Q: What does vdW-DF-C09 give for chalcopyrite AgAlS$_{2}$ (#122) (-1% uniaxial strain along [001])?
A: The energy relative to the unstrained cell is 0.164 meV/atom and the uniaxial stress, positive in tension is -0.239 GPa.

Task: estimate the MACE-MPA-0 (machine-learned potential) result for sinoite (Si$_{2}$N$_{2}$O) (+2.4% shear strain between [100] and [001]).
Answer: energy relative to the unstrained cell 1.342 meV/atom and shear stress 1.467 GPa

Q: What does r2SCAN+D3(BJ) give for CaN$_{2}$Cl$_{2}$ (#12) (+2.4% biaxial strain in the (001) plane)?
A: The energy relative to the unstrained cell is 3.172 meV/atom and the mean in-plane stress, positive in tension is 0.803 GPa.

Task: estimate the DFT-PBEsol result for PtF$_{4}$ (#109) (+1.5% uniaxial strain along [110], other dimensions held) (remark: doubtful: the cell may not be fully relaxed).
Answer: energy relative to the unstrained cell 0.062 meV/atom and uniaxial stress, positive in tension 1.123 GPa

Q: What does PET-OMat-S (machine-learned potential) give for beta-Li$_{3}$PO$_{4}$ (-3% uniaxial strain along [100])?
A: The energy relative to the unstrained cell is 2.779 meV/atom and the uniaxial stress, positive in tension is -3.093 GPa.

Task: estimate the rVV10 result for β-InSe (+0.5% uniaxial strain along [11-20]).
Answer: energy relative to the unstrained cell 0.112 meV/atom and uniaxial stress, positive in tension 0.241 GPa

Q: What does PET-OMat-S (machine-learned potential) give for WNi$_{3}$ (#194) (+1.2% biaxial strain in the (11-20) plane)?
A: The energy relative to the unstrained cell is 4.003 meV/atom and the mean in-plane stress, positive in tension is 4.488 GPa.

Task: estimate the MACE-MPA-0 (machine-learned potential) result for UPSe (P4/nmm) (+0.8% uniaxial strain along [001]).
Answer: energy relative to the unstrained cell 0.330 meV/atom and uniaxial stress, positive in tension 0.641 GPa